DFT results

According to r²SCAN+rVV10, the (11-1) facet of C4H8CuN4O8 in C2/c, monoclinic (top layer O (out of HO3), then N, H, O, HO2 (out of HO3) and H, from the bulk band edges) has a surface ionization energy of 6.81 eV.
According to r²SCAN+rVV10, the (100) facet of C6H5O4N3 in P-1, triclinic has a surface ionization energy of 6.65 eV.
At the hybrid DFT (HSE06) level, the (11-20) facet of Na6CoSe4 in P6_3mc, hexagonal (top layer Na (out of NaSe), then Se (out of NaSe) and Na, from the bulk band edges) shows a surface ionization energy of 4.22 eV.
According to hybrid DFT (HSE06), the (11-20) facet of Ho7PtI12 in R-3, rhombohedral (top layer I, then I, from the bulk band edges) (remark: 4f levels left out) has a surface ionization energy of 3.81 eV.
According to DFT (r2SCAN), the (0001) facet of Sc2Te3 in R-3c, rhombohedral has a surface ionization energy of 5.83 eV.
According to r²SCAN+U, the (11-20) facet of SrMgMo3O8 in P6_3mc, hexagonal has a surface ionization energy of 5.20 eV.
According to DFT (r2SCAN), the (11-20) facet of LaInO3 in P6_3cm, hexagonal (top layer InO2, then La2O2, from the bulk band edges) has a surface ionization energy of 5.89 eV.
At the DFT (r2SCAN) level, the (10-1) surface of Cu2InAlSeS3 in P1 (ending in S over Al, from the bulk band edges) shows a surface ionization energy of 5.62 eV.